Computed values

| Compound | Space group | Method | Long-wavelength index of refraction | High-frequency dielectric constant | Long-wavelength birefringence | Birefringence at 589 nm | Photon energy hν at the 1 per micron onset of direct absorption [eV] |
|---|---|---|---|---|---|---|---|
| YTiIrO6 | C2/c | r²SCAN shifted to the HSE06 gap | 2.59 | 6.73 | 0.530 | 2.776 | 1.71 |